Simulation summary

When barium iron cadmium hydride (BaFeCd2H8) (P-3m1) is calculated with r2SCAN meta-GGA, the electric field gradient V_zz at Ba is -9.24 ×10²¹ V/m², the Ba quadrupolar asymmetry parameter η_Q is 0.00, the absolute value of eQV_zz/h at the barium nucleus is 52.7 MHz, the highest ν_NQR(Ba) is 26.4 MHz, the electric field gradient V_zz at Fe is -1.62 ×10²¹ V/m² and the Fe quadrupolar asymmetry parameter η_Q is 0.00. We ran r2SCAN+U on MnGa2TeO8 (Cmmm) and found that its valence-band separation E_v1 − E_v2 within the VBM spin channel is 0.36 eV. When titanium iridium silicide (Ti2Ir5Si) (Pbam) is calculated with r2SCAN meta-GGA, the incompressibility is 295 GPa. When cerium gold germanide (CeAuGe) (P6_3/mmc) is calculated with r2SCAN meta-GGA, the magnetization is 0.17 T and the spin polarization P at the Fermi energy is 75 %. When strontium zinc germanide (Sr2Zn5Ge3) (Ibam) is calculated with r2SCAN meta-GGA, the enthalpy of formation is -0.41 eV/atom. When MgPd2Bi (Fm-3m) is calculated with r2SCAN meta-GGA, the lightness (L*) is 79, the a* (CIELAB colour) is 1, the CIELAB yellow-blue coordinate b* is -1 and the chroma C* is 1. We ran DFT (PBEsol) on titanium silicide (Ti2Si) (I4/mcm) and found that its enthalpy of formation is -0.73 eV/atom. When YAuZn (Pnma) is calculated with r2SCAN+SOC, the DOS within ~0.4 eV of E_F is 0.580 states/eV per atom.